With DFT-r2SCAN, we obtain for Ga$_2$Ho (P6/mmm) (remark: 4f moments left out) a magnetic moment per formula unit of 0.00 μB.
With DFT-r2SCAN, we obtain for Al$_2$Y$_2$C$_3$ (R$\bar{3}$m) a total magnetic moment per formula unit of 0.00 Bohr magnetons.
With DFT-PBE, we obtain for Ni$_4$Co$_2$W$_6$B (Fd$\bar{3}$m) (remark: another spin order may be lower) a total magnetic moment of 1.18 μB/formula unit.
Calculations on orthorhombic TiLaO$_3$ (Pnma) with r2SCANh yield a magnetic moment of 0.00 μB/formula unit.
Calculations on CaCN$_2$ (R$\bar{3}$m) with DFT-r2SCAN yield a magnetic moment per formula unit of 0.00 μB.
Calculations on GdRh5 (P6/mmm) with DFT-PBE yield a magnetic moment of 0.00 μB per formula unit.
Calculations on GaSiO$_3$ (P4$_3$2$_1$2) with DFT-r2SCAN yield a magnetic moment of 0.00 μB/formula unit.
Calculations on RhCo8 (I4/mmm) with DFT-r2SCAN yield a magnetic moment of 15.94 μB per formula unit.
Calculations on HgGdCsSe$_3$ (Cmcm) with DFT-HSE06 (remark: in its own antiferromagnetic order) yield a total magnetic moment per formula unit of 0.00 Bohr magnetons.
With DFT-r2SCAN, we obtain for Zn$_2$Na$_2$TeO$_6$ (C222$_1$) a total magnetic moment per formula unit of 0.00 μB.
With r2SCAN+rVV10, we obtain for Ba$_2$AsO$_4$F (P2$_1$/c) a total spin moment of 0.00 μB per formula unit.
With DFT-r2SCAN, we obtain for Al$_2$Ni (P$\bar{6}$2m) a net moment of 0.00 μB/formula unit.
Calculations on tetragonal CsPb2Cl5 (I4/mcm) with r2SCAN+rVV10 yield a magnetic moment of 0.00 μB/formula unit.
With PBE0, we obtain for RbLiCl2 (P41212) a net moment of 0.00 μB/formula unit.
With DFT-r2SCAN, we obtain for Li2C6H2O4·2H2O (C2/m) a total spin moment of 0.00 μB per formula unit.
With DFT-PBE, we obtain for Ca2BeSi3N6 (P1) a net moment of 0.00 μB/formula unit.